Simulation summary

KBiOSe (P4/nmm) was studied in PBEsol, harmonic, where its ratio of the lowest phonon gap's upper edge to its lower by PBEsol (1 if there is no gap) equals 2.31, its zero-point energy by PBEsol equals 27.6 meV per atom, its vibrational entropy at 298 K by PBEsol equals 160.8 J/(mol K) and its harmonic heat capacity at 298 K by PBEsol equals 93.6 J/(mol K).

Within PBEsol, harmonic, TlBAs2 (I-42d) is found to have a ratio of the lowest phonon gap's upper edge to its lower by PBEsol (1 if there is no gap) of 2.08, a zero-point energy by PBEsol of 44.7 meV per atom, a vibrational entropy at 298 K by PBEsol of 125.6 J/(mol K) and a harmonic heat capacity at 298 K by PBEsol of 86.0 J/(mol K).

Within PBEsol, harmonic, chalcopyrite LiInTe2 (I-42d) is found to have a ratio of the lowest phonon gap's upper edge to its lower by PBEsol (1 if there is no gap) of 1.22, a zero-point energy by PBEsol of 28.0 meV per atom and a vibrational entropy at 298 K by PBEsol of 165.2 J/(mol K).